DFT results

GGA-PBEsol predicts that RuEu2H6 (Fm-3m) has a cell volume V (Z = 4) of 395.6 Å³.
r²SCAN predicts that Tl12Pd11Co (Fmmm) has a cell volume V (Z = 4) of 2062 Å³.